When TlCu2Br8 (No. 2) is calculated with r2SCAN+rVV10, the unit cell volume (22 atoms) is 629.4 Å³ and the volume per atom is 28.61 Å³.